Computed values

Q: What does r2SCAN with HSE06 band edges give for Ba vacancy in BaCN2 (R-3c) (in the growth that favours it most) (remark: further charges may be stable; By its imaginary polar vibration the perfect crystal would distort at 0 K, and these numbers are for the undistorted form)?
A: The formation energy in the -1 charge state with the Fermi level at the valence band maximum is 5.84 eV and the formation energy in the -2 charge state with the Fermi level at the valence band maximum is 7.38 eV.